DFT results

SrNiZn$_{2}$ (space group Cmcm, no. 63) was studied in r²SCAN, where its V$_{zz}$(Sr) equals -6.34 ×10²¹ V/m², its η$_{Q}$(Sr) equals 1, its magnitude of C$_{Q}$(Sr) equals 46.8 MHz, its highest zero-field quadrupole resonance frequency of the Sr nuclei equals 7.13 MHz, its V$_{zz}$(Ni) equals 2.60 ×10²¹ V/m² and its η$_{Q}$(Ni) equals 0.09.

CsNO3 (space group R3m) was studied in DD-RSH-CAM with spin-orbit coupling, where its calculated smallest vertical gap relative to the band gap E$_{g}$, both from DD-RSH-CAM equals 0.00 eV.